DFT results

Calculations on triclinic Ru4Os5Ga3Al3Si9 (P-1) (temperature: 300) with Boltzmann equation in r2SCAN yield a mean width of the phonons, as a share of their frequency, in r2SCAN at 300 K of 1.1 % and a share of the lattice thermal conductivity that is tunnelling between modes at 300 K by the Boltzmann equation in r2SCAN of 9.14 %.